Simulation summary

At the PET-OMAD-S (machine-learned potential) level, Ag2BeGeS4 (I-4) shows a cell volume (Z = 2) of 307.1 Å³ and a volume per atom of 19.19 Å³.
According to GGA-PBE, AlMnPtSn (F-43m) has a unit-cell volume (Z = 4) of 278.6 Å³.
According to MACE-MPA-0 (machine-learned potential), Al3Ga2Zn2 (C2/m) has a cell volume V (14 atoms) of 233.8 Å³ and a volume per atom of 16.70 Å³.
At the PET-OMAD-S (machine-learned potential) level, MgZn5As4 (P-42m) shows a volume of the unit cell (10 atoms) of 204.6 Å³.
At the r²SCAN+D4 level, CdCl2H6N2 (C2/m) shows a unit cell volume of 263.3 Å³, a number of atoms in the cell of 22 and a volume per atom of 11.97 Å³.
At the r2SCAN meta-GGA level, AuGeRh2 (P4/mmm) shows a cell volume V (Z = 1) of 59.53 Å³.
According to r²SCAN+rVV10, AgBi3 (Imm2) has a conventional cell volume of 230.1 Å³, a number of formula units Z of 2 and a volume per atom of 28.76 Å³.
According to r2SCAN meta-GGA, Pd4Pt3V2 (C2/m) has a volume of the conventional unit cell (Z = 2) of 263.0 Å³.
According to HSE03, CHfN3Zr3 (Pmm2) has a cell volume V of 96.49 Å³ and a number of formula units Z of 1.
According to HSE06 hybrid DFT, AcRbS2 (P63mc) has a cell volume V of 266.2 Å³ and a number of formula units Z of 2.
According to HSE06 hybrid DFT, Li3N (Fm-3m) has a volume of the conventional unit cell (Z = 4) of 120.6 Å³.
According to PET-OMAD-S (machine-learned potential), Lu2VPO8 (I-4m2) has a cell volume V of 293.0 Å³ and a number of formula units Z of 2.
At the GGA-PBE level, AlSc2N3 (Immm) shows a unit cell volume (Z = 2) of 127.3 Å³ and a volume per atom of 10.60 Å³.
According to GGA-PBEsol, TiAl (P-6m2) has a unit cell volume (2 atoms) of 32.68 Å³.
According to optPBE-vdW, Mg2SiTe4 (I-42m) has a cell volume (14 atoms) of 492.6 Å³.
According to r²SCAN+rVV10, Sb2Te3 (R-3m) has a unit-cell volume (hexagonal axes, Z = 3) of 494.4 Å³.
According to r²SCAN+rVV10, MnO3Se (Pnma) has a volume of the unit cell (20 atoms) of 242.0 Å³ and a volume per atom of 12.10 Å³.
At the GGA-PBEsol level, MgP2Zn2 (P-3m1) shows a conventional cell volume (Z = 1) of 84.89 Å³ and a volume per atom of 16.98 Å³.
According to GGA-PBE, CsO2Sc (Cmce) has a cell volume V (32 atoms) of 738.6 Å³.
At the GGA-PBE level, SiSn (I-4m2) shows a unit cell volume of 89.44 Å³ and a number of formula units Z of 2.
At the revPBE level, R8 Ge shows a cell volume V (hexagonal axes) of 534.3 Å³ and a number of atoms in the cell of 24.
According to r2SCAN meta-GGA, Zn2Pt3Si (R-3m) has a cell volume (hexagonal axes) of 277.2 Å³ and a number of formula units Z of 3.
At the r2SCAN meta-GGA level, SrMg3O4 (Pm-3m) shows a volume of the conventional unit cell of 95.26 Å³, a number of atoms in the cell of 8 and a volume per atom of 11.91 Å³.
At the AM05 level, CMgNi3 (Pm-3m) shows a unit cell volume (Z = 1) of 53.60 Å³.
According to vdW-DF2, HfMn4Zn (F-43m) has a cell volume V of 331.0 Å³ and a number of atoms in the cell of 24.
At the SevenNet-0 (machine-learned potential) level, Al2BiO6Y (Cm) shows a conventional cell volume (20 atoms) of 240.7 Å³.
According to r2SCAN meta-GGA, BiS4Ta (I41/a) has a cell volume of 575.9 Å³, a number of atoms in the cell of 24 and a volume per atom of 24.00 Å³.
According to r2SCAN meta-GGA, Fe2O9RuSr3 (P4/mmm) has a cell volume of 175.2 Å³ and a number of formula units Z of 1.
At the r²SCAN+U level, MnMo2O4 (I41/amd) shows a unit cell volume (28 atoms) of 352.0 Å³ and a volume per atom of 12.57 Å³.
According to r2SCAN meta-GGA, InN2Sc (P2/m) has a cell volume of 145.1 Å³, a number of formula units Z of 3 and a volume per atom of 12.09 Å³.
According to r2SCAN meta-GGA, Al4BiP3 (I-42m) has a unit cell volume of 365.3 Å³, a number of formula units Z of 2 and a volume per atom of 22.83 Å³.
At the vdW-DF3-opt1 level, TiNb4C4 (I4/m) shows a volume of the conventional unit cell (18 atoms) of 217.5 Å³ and a volume per atom of 12.09 Å³.